Cs<sub>3</sub>LaBi<sub>2</sub>S<sub>6</sub> (space group C2/m, No. 12) was studied in r2SCAN shifted to the HSE06 gap+SOC, where its calculated onset energy in excess of the band gap E<sub>g</sub> equals 0.23 eV, its threshold energy for direct absorption of 10 per micrometer equals 2.67 eV, its α at 589 nm (direct transitions only) equals 0.00 per μm and its ideal solar conversion efficiency of a 0.5 micron thick PV cell without phonon-assisted absorption equals 12.5 %.
Within r2SCAN+rVV10, C21H17N (space group P-1) is found to have a m<sub>h</sub>* (3° from b) of 14 mₑ.
CaCrP<sub>2</sub>O<sub>7</sub> (space group P2<sub>1</sub>/c, No. 14) was studied in r2SCAN+U, where its m* of holes at 5° from the c-axis equals 19 mₑ.
Sr<sub>2</sub>YAuO<sub>6</sub> (space group Fm-3m, No. 225) was studied in GGA-PBEsol, where its incompressibility equals 146 GPa.
Ba2AuAl7 (space group P-4m2) was studied in r²SCAN, where its V/N equals 23.3 A^3/atom.
Within r²SCAN, NbFeSi (space group P2<sub>1</sub>/m, No. 11) is found to have an average Bader charge of Nb of 1.06 e, an average Bader charge of Fe of -0.12 e and an average Bader charge of Si of -0.93 e.
Within HSE, O 1s in Bi<sub>2</sub>Al<sub>4</sub>O<sub>9</sub> (space group Pbam, No. 55) is found to have a BE relative to the VBM of 527.24 eV.
Within r²SCAN, Sc2Pb3Ge (space group Pm) is found to have a V/N of 24.1 A^3/atom.
Within r²SCAN, HfTaB4 (space group P6/mmm) (on the lattice of HfZrB4) is found to have an average DOS within approximately ±0.2 eV of the Fermi level of 0.233 states/eV per atom, an orientationally averaged unscreened plasma frequency of 7.036 eV, an in-plane Drude plasma frequency of 7.134 eV, a c-axis Drude plasma frequency of 6.837 eV, a (ρλ)_avg over directions of 9.229 10⁻¹⁶ Ω m² and a resistivity–mean free path product in the basal plane of 8.945 10⁻¹⁶ Ω m².
HfV<sub>2</sub>O<sub>6</sub> (space group C2/m, No. 12) was studied in HSE, where its high-frequency dielectric constant equals 4.09, its index of refraction equals 2.02, its birefringence Δn equals 0.134, its normal-incidence reflectance below the band gap equals 0.114 and its electronic part of the polarisability (α<sub>el</sub>) equals 14.8 Å³ per formula unit.
Within r²SCAN, SrY2AgAu2In3 (space group Amm2) is found to have a V<sub>zz</sub>(Sr) of -3.07 ×10²¹ V/m², a Sr quadrupolar asymmetry parameter η<sub>Q</sub> of 0.27, a magnitude of the Sr quadrupole coupling constant of 22.6 MHz, a maximum strontium nuclear quadrupole resonance (NQR) frequency of 3.75 MHz, a V<sub>zz</sub>(Y) of 3.07 ×10²¹ V/m² and an Y quadrupolar asymmetry parameter η<sub>Q</sub> of 0.34.
Within r²SCAN, PtAuAl<sub>2</sub> (space group P4mm, No. 99) is found to have a G of 58.7 GPa, an elastic modulus (E) of 156 GPa, a Poisson's ratio (μ) of 0.32, a D<sub>calc</sub> of 11.8 g/cc, a bulk modulus B of 146 GPa and a universal anisotropy index A^U of 2.5.